With r²SCAN+U, we obtain for HfTaVO6 [P42nm] a bulk elastic modulus of 228 GPa.

With r2SCAN, we obtain for tetragonal La5Ni2Sb [No. 140] a maximum ρλ over the transport axes of 35.0 ×10⁻¹⁶ Ω m² and a degree of spin polarization of the current of 0.0 %.